First-principles data

Q: What does DFT-PBEsol give for Ba2Mn3As2O2 (space group I-4m2, no. 119)?
A: The unit cell volume is 325.8 Å³ and the number of formula units Z is 2.

Task: estimate the DFT-r2SCAN result for 8H-ZnS (space group P63mc).
Answer: unit cell volume (16 atoms) 313.1 Å³